Computed values

Al1 Co2 Pa1 (Fm-3m) / r²SCAN / modulus of rigidity: 58 GPa / elastic modulus (E): 154 GPa
K2 Na2 Nb1 O12 W3 (Pmm2) / r²SCAN / modulus of rigidity: 121 GPa / elastic modulus (E): 307 GPa
Mg2 Nb1 Ni9 (P4/mmm) / r²SCAN / modulus of rigidity: 88.9 GPa / elastic modulus (E): 228 GPa / ν: 0.28 / volumetric mass density: 7.84 g/cm³ / bulk modulus: 172 GPa / AU: 0.91
Cu1 In1 Si1 Te4 (I-4) / r²SCAN / modulus of rigidity: 18 GPa / elastic modulus (E): 45 GPa
Cu2 Sn1 Y1 (P63/mmc) / r²SCAN / modulus of rigidity: 42.5 GPa / elastic modulus (E): 111 GPa / ν: 0.30 / volumetric mass density: 7.48 g/cm³ / bulk modulus: 92.1 GPa / AU: 0.20
Ba2 Ga1 P1 Si1 (P21/m) / r2SCAN+rVV10 / modulus of rigidity: 16.6 GPa / elastic modulus (E): 42.9 GPa / ν: 0.29 / volumetric mass density: 4.23 g/cm³ / bulk modulus: 32.8 GPa / AU: 1.5
As4 Fe3 Ni1 (Pm) / r²SCAN / modulus of rigidity: 77 GPa / elastic modulus (E): 184 GPa
SrTe2O5 (P21/c) / r²SCAN / modulus of rigidity: 13.1 GPa / elastic modulus (E): 33.5 GPa / ν: 0.28 / volumetric mass density: 4.66 g/cm³ / bulk modulus: 23.3 GPa / AU: 2.8
La4 Pd12 Pt1 (Im-3m) / r²SCAN / modulus of rigidity: 26.1 GPa / elastic modulus (E): 73.3 GPa / ν: 0.40 / volumetric mass density: 10.4 g/cm³ / bulk modulus: 127 GPa / AU: 0.04
Co1 Ni4 W1 (C2/m) / r²SCAN / modulus of rigidity: 104 GPa / elastic modulus (E): 274 GPa / ν: 0.32 / volumetric mass density: 11.7 g/cm³ / bulk modulus: 247 GPa / AU: 1.6
Pt1 Te5 (P2/m) / r²SCAN / modulus of rigidity: 23 GPa / elastic modulus (E): 56 GPa
B6 Ba2 O12 Pb1 (R-3) / r²SCAN / modulus of rigidity: 20 GPa / elastic modulus (E): 53 GPa
O6 Ta1 V3 (R3) / r2SCAN+U+rVV10 / modulus of rigidity: 91 GPa / elastic modulus (E): 236 GPa
Co1 Ru1 Sc1 Si1 (F-43m) / r²SCAN / modulus of rigidity: 111 GPa / elastic modulus (E): 283 GPa / ν: 0.27 / volumetric mass density: 7.37 g/cm³ / bulk modulus: 205 GPa / AU: 0.11
Mo1 O4 W1 (P21/c) / r2SCAN+U / modulus of rigidity: 99 GPa / elastic modulus (E): 259 GPa
Mn2 O1 Ti4 (Fd-3m) / r²SCAN / modulus of rigidity: 84 GPa / elastic modulus (E): 205 GPa
Ca2RhPt3Ge4 (P-4m2) / r²SCAN / modulus of rigidity: 44.2 GPa / elastic modulus (E): 119 GPa / ν: 0.34 / volumetric mass density: 9.57 g/cm³ / bulk modulus: 125 GPa / AU: 0.17
Cs1 F4 H5 I2 O6 (P21/c) / r²SCAN / modulus of rigidity: 10.6 GPa / elastic modulus (E): 26.8 GPa / ν: 0.27 / volumetric mass density: 3.78 g/cm³ / bulk modulus: 18.5 GPa / AU: 0.62
Y4PtS2 (Cmcm) / r²SCAN / modulus of rigidity: 45 GPa / elastic modulus (E): 113 GPa
Ca1 Li1 Ni2 P2 (P-3m1) / r2SCAN+rVV10 / modulus of rigidity: 62 GPa / elastic modulus (E): 155 GPa
Sc1 Y5 (Amm2) / r²SCAN / modulus of rigidity: 28.4 GPa / elastic modulus (E): 69.8 GPa / ν: 0.23 / volumetric mass density: 4.20 g/cm³ / bulk modulus: 42.7 GPa / AU: 0.05
Ca4 Ge1 O20 Si3 Ti4 (P1) / r²SCAN / modulus of rigidity: 67.9 GPa / elastic modulus (E): 173 GPa / ν: 0.28 / volumetric mass density: 3.69 g/cm³ / bulk modulus: 124 GPa / AU: 1.6
Co1 Cr1 O6 Y2 (P21/c) / r2SCAN+U / modulus of rigidity: 104 GPa / elastic modulus (E): 267 GPa / ν: 0.28 / volumetric mass density: 6.00 g/cm³ / bulk modulus: 203 GPa / AU: 0.17
Ni1 Si3 Zr3 (C2/m) / r²SCAN / modulus of rigidity: 96.5 GPa / elastic modulus (E): 241 GPa / ν: 0.25 / volumetric mass density: 6.00 g/cm³ / bulk modulus: 159 GPa / AU: 0.19
iron(III) titanate (Fe2TiO5) (C2/c) / r2SCAN+U / modulus of rigidity: 88.8 GPa / elastic modulus (E): 233 GPa / ν: 0.31 / volumetric mass density: 4.74 g/cm³ / bulk modulus: 203 GPa / AU: 0.25 [lab value: density 4.81 g/cm³ (monoclinic, V3O5 type, single crystal, directly measured density, not X-ray)]
hexagonal GST-124 / r2SCAN+rVV10 / modulus of rigidity: 24.2 GPa / elastic modulus (E): 58.5 GPa / ν: 0.21 / volumetric mass density: 6.33 g/cm³ / bulk modulus: 31.2 GPa / AU: 1.5 [lab value: density 6.467 g/cm³ (stable, layered, calculated from lattice parameters)]
BaSrAg (C2/m) / r²SCAN / modulus of rigidity: 7.9 GPa / elastic modulus (E): 20.2 GPa / ν: 0.29 / volumetric mass density: 4.26 g/cm³ / bulk modulus: 15.4 GPa / AU: 0.55
Rb2Au3 (Immm) / r²SCAN / modulus of rigidity: 15.8 GPa / elastic modulus (E): 41.4 GPa / ν: 0.31 / volumetric mass density: 8.68 g/cm³ / bulk modulus: 33.9 GPa / AU: 1.6
barium trisulfide (BaS3) (P-421m) / r²SCAN / modulus of rigidity: 23 GPa / elastic modulus (E): 58 GPa
O7 Rb2 Se2 (C2/c) / r²SCAN / modulus of rigidity: 10 GPa / elastic modulus (E): 27 GPa
Ca1 Ga2 Rh3 (P6/mmm) / GGA-PBEsol / modulus of rigidity: 69 GPa / elastic modulus (E): 177 GPa
Ba1 O2 Tl2 (R-3m) / r2SCAN+rVV10 / modulus of rigidity: 15 GPa / elastic modulus (E): 40 GPa